Calculated properties

## C13H9NO4 (P-1)
r2SCAN+rVV10 results
unit cell volume (Z = 2): 495.7 Å³

## TaNi5PtTe2 (C2/m)
r2SCAN results
volume of the unit cell (Z = 4): 565.6 Å³

## AgNiAsBr (R3m)
PBE results
conventional cell volume (hexagonal axes, Z = 3): 243.5 Å³

## PbCl3 (Fm-3m)
PET-MAD-S 1.6 (machine-learned potential) results
unit cell volume: 1242 Å³
number of atoms in the cell: 32